crystal & symmetry & functional & result \\
\hline
tetragonal MgMn$_{2}$F$_{6}$ & P4$_{2}$/mnm & r²SCAN+U & volume of the conventional unit cell (Z = 2) 222.8 Å³ \\
trigonal NbS$_{2}$ & P$\bar{3}$m1 & optB88-vdW & conventional cell volume 59.10 Å³; number of formula units Z 1 \\
monoclinic HfTi$_{2}$Si$_{3}$ & C2/c & PET-OMat-S (machine-learned potential) & volume of the unit cell (24 atoms) 378.4 Å³ \\
trigonal TaNbN$_{2}$ & P3m1 & r²SCAN & volume of the unit cell 127.8 Å³; number of formula units Z 3 \\
HfZrO4 & Pc & GGA-PBEsol & unit cell volume 133.2 Å³; number of atoms in the cell 12 \\
CuP2 & P21/c & r²SCAN & unit-cell volume (12 atoms) 191.8 Å³ \\
stishovite (SiO$_{2}$) & - & LDA & volume of the unit cell (6 atoms) 46.09 Å³ \\
monoclinic YSb$_{3}$Se$_{6}$ & Pm & r²SCAN & unit cell volume 294.0 Å³; number of atoms in the cell 10; volume per atom 29.40 Å³ \\
tetragonal LiPdAg$_{3}$ & I4mm & r²SCAN+rVV10 & volume of the conventional unit cell (Z = 2) 153.9 Å³; volume per atom 15.39 Å³ \\
tetragonal MgZrGa$_{2}$ & P4/mmm & LDA & unit cell volume (Z = 1) 67.91 Å³ \\
trigonal LiAgGeF$_{6}$ & P$\bar{3}$1c & r²SCAN & unit cell volume 233.5 Å³; number of formula units Z 2 \\
monoclinic TaAsO$_{5}$ & C2/c & r²SCAN & cell volume 381.1 Å³; number of formula units Z 4 \\